Calculated properties

BaBi₂O₆ (P3̄1m, trigonal), vacant Bi site by r²SCAN with HSE06 band edges -> number of unpaired electrons in the 0 charge state 1
Ag₄HgGe₂S₇ (Cc, monoclinic), Co substituting for Ge, 4a (0.35, 0.33, 0.78) by r²SCAN with HSE06 band edges -> number of unpaired electrons in the +1 charge state 0.00, number of unpaired electrons in the 0 charge state 3, number of unpaired electrons in the -1 charge state 4, number of unpaired electrons in the -2 charge state 3
brownmillerite Sr₂In₂O₅ (Ima2, orthorhombic), vacant Sr site by r²SCAN with HSE06 band edges (remark: further charges may be stable) -> number of unpaired electrons in the -1 charge state 1, number of unpaired electrons in the -2 charge state 0.00
Li2PtH6 (Fm-3m), interstitial H by r²SCAN with HSE06 band edges -> number of unpaired electrons in the +1 charge state 0.00, number of unpaired electrons in the 0 charge state 1, number of unpaired electrons in the -1 charge state 0.00
TbTaO₄ (C2/c, monoclinic), Cl substituting for O, 8f (0.16, 0.29, 0.66) by r²SCAN with HSE06 band edges (remark: further charges may be stable) -> number of unpaired electrons in the +1 charge state 0.00, number of unpaired electrons in the 0 charge state 1, number of unpaired electrons in the -1 charge state 0.00
laurite (RuS₂), vacant S site by r²SCAN with HSE06 band edges -> number of unpaired electrons in the +2 charge state 0.00, number of unpaired electrons in the +1 charge state 1, number of unpaired electrons in the 0 charge state 0.00
ThNF (R3̄m, rhombohedral), vacant N site by r²SCAN with HSE06 band edges -> number of unpaired electrons in the +3 charge state 0.00, number of unpaired electrons in the +2 charge state 1, number of unpaired electrons in the +1 charge state 0.00
SrAu2O4 (I41/a), Au on Sr's site by r²SCAN with HSE06 band edges -> number of unpaired electrons in the +1 charge state 0.00, number of unpaired electrons in the 0 charge state 1, number of unpaired electrons in the -1 charge state 0.00
3R-MoSe₂ (R3m, rhombohedral), N substituting for Se, 3a (0, 0, 0.25) by r²SCAN+rVV10 with HSE06 band edges -> number of unpaired electrons in the 0 charge state 1, number of unpaired electrons in the -1 charge state 0.00
Ti₂FePtSb₂ (I4̄2d, tetragonal), N substituting for Sb by r²SCAN with HSE06 band edges -> number of unpaired electrons in the +2 charge state 0.00, number of unpaired electrons in the +1 charge state 3, number of unpaired electrons in the 0 charge state 2, number of unpaired electrons in the -2 charge state 0.00
(H₃O)LiSO₄ (Pna2₁, orthorhombic), N substituting for O, 4a (0.01, 0.3, 0.47) by r²SCAN with HSE06 band edges -> number of unpaired electrons in the +1 charge state 0.00, number of unpaired electrons in the 0 charge state 1, number of unpaired electrons in the -1 charge state 0.00
ordered Mg₀.₁₂₅Zn₀.₈₇₅Se (F4̄3m, cubic), Zn-on-Se antisite, atomic position 16e: 0.63, 0.63, 0.63 by r²SCAN with HSE06 band edges -> number of unpaired electrons in the +2 charge state 0.00, number of unpaired electrons in the +1 charge state 1, number of unpaired electrons in the 0 charge state 0.00, number of unpaired electrons in the -1 charge state 1
BaHfSi₃O₉ (P6̄c2, hexagonal), Al substituting for Hf by r²SCAN with HSE06 band edges (remark: further charges may be stable) -> number of unpaired electrons in the 0 charge state 1, number of unpaired electrons in the -1 charge state 0.00
MgScGaO4 (Imma), Sc vacancy by r²SCAN with HSE06 band edges -> number of unpaired electrons in the -2 charge state 1, number of unpaired electrons in the -3 charge state 0.00
Ba3(PO4)2 (R-3m), Na on Ba's site, site 6c at 0 0 0.21 by r²SCAN with HSE06 band edges -> number of unpaired electrons in the +1 charge state 0.00, number of unpaired electrons in the 0 charge state 1, number of unpaired electrons in the -1 charge state 0.00
LiTlHPO₃ (C2, monoclinic), C substituting for O, direct coordinates 0.14 0.19 0.27, Wyckoff symbol 4c by r²SCAN+rVV10 with HSE06 band edges -> number of unpaired electrons in the +3 charge state 1, number of unpaired electrons in the +2 charge state 0.00, number of unpaired electrons in the +1 charge state 1, number of unpaired electrons in the 0 charge state 0.00, number of unpaired electrons in the -1 charge state 1, number of unpaired electrons in the -2 charge state 0.00